Simulation summary

compound & symmetry & theory & result \\
\hline
Hf1 O4 W1 & Pc & SevenNet-0 (machine-learned potential) & conventional cell volume 141.3 Å³; number of atoms in the cell 12; volume per atom 11.77 Å³ \\
Al2 Ga3 In1 N6 & Cm & r²SCAN & conventional cell volume 280.6 Å³; number of atoms in the cell 24 \\
Li3Sc5S8 & R-3m & r²SCAN & conventional cell volume (hexagonal axes) 845.8 Å³; number of atoms in the cell 48; volume per atom 17.62 Å³ \\
Au1 Ge1 Th1 & P6$_{3}$/mmc & r²SCAN & conventional cell volume (Z = 2) 137.9 Å³; volume per atom 22.98 Å³ \\
YbPdPb & P-62m & r²SCAN & conventional cell volume 204.1 Å³; number of formula units Z 3 \\
CsYO2 & R-3m & r²SCAN & conventional cell volume (hexagonal axes, 12 atoms) 222.0 Å³; volume per atom 18.50 Å³ \\
Al1 Ca2 F8 & C2/m & r²SCAN & conventional cell volume (22 atoms) 276.8 Å³ \\
HgZn3Te4 & P3m1 & DFT-LDA & conventional cell volume 231.3 Å³; number of formula units Z 1 \\
B7 Re1 Y3 & Cmcm & r²SCAN+rVV10 & conventional cell volume (44 atoms) 521.0 Å³ \\
Li1 Na2 Nb2 O6 Ta1 & R3m & r²SCAN & conventional cell volume (hexagonal axes, Z = 3) 376.2 Å³ \\
C2 Ge1 Si2 Sn1 & P3m1 & GGA-PBEsol & conventional cell volume 92.76 Å³; number of atoms in the cell 6 \\
antiperovskite Cr$_{3}$GaN & Pm-3m & DFT-LDA & conventional cell volume 52.72 Å³; number of atoms in the cell 5 \\
Au1 Cu3 In1 Sn1 & P3m1 & N12 & conventional cell volume 96.62 Å³; number of atoms in the cell 6 \\
Cl8 Mn1 Pb2 Sn1 & P2/m & r²SCAN+U+rVV10 & conventional cell volume 343.6 Å³; number of atoms in the cell 12; volume per atom 28.63 Å³ \\
I3 Ru1 & P6$_{3}$/mcm & vdW-DF-C09 & conventional cell volume 246.5 Å³; number of formula units Z 2 \\
Ba2Bi2O2Te2S & C2/m & HSE12s & conventional cell volume (18 atoms) 510.5 Å³ \\
Bi1 K1 O6 Pb1 Te1 & R-3 & r²SCANh & conventional cell volume (hexagonal axes, Z = 6) 1027 Å³ \\
Ga2 Gd1 & P6/mmm & r²SCAN & conventional cell volume 63.79 Å³; number of atoms in the cell 3 \\
K3HS2O8 & C2/c & r²SCAN & conventional cell volume 787.9 Å³; number of atoms in the cell 56; volume per atom 14.07 Å³ \\
N1 Zr3 & P6$_{3}$22 & r²SCAN+rVV10 & conventional cell volume (8 atoms) 145.4 Å³; volume per atom 18.17 Å³ \\
Cd1 Eu1 Ge1 S4 & Ama2 & HSE & conventional cell volume 691.0 Å³; number of formula units Z 4 \\
Cl3 Li1 Sn1 & Pm & HSE & conventional cell volume 146.2 Å³; number of formula units Z 1; volume per atom 29.25 Å³ \\
C11b Zr$_{2}$Pd & - & r²SCAN+SOC & conventional cell volume (Z = 2) 120.0 Å³ \\
CsBe4As3 & P4/mmm & MACE-MPA-0 (machine-learned potential) & conventional cell volume 151.6 Å³; number of formula units Z 1 \\